{"formula": "ZnRh2Se4", "sg": "No. 227", "case": "electrons in the conduction band", "xc": "HSE06 + SOC", "thermoelectric power (TEP) at 300 K with doping of 1e+18 per cubic centimetre [μV/K]": -502, "thermoelectric power (TEP) at 300 K with doping of 1e+19 per cubic centimetre [μV/K]": -306, "thermoelectric power (TEP) at 300 K with doping of 1e+20 per cubic centimetre [μV/K]": -135, "thermoelectric power (TEP) at 300 K with doping of 1e+21 per cubic centimetre [μV/K]": -54}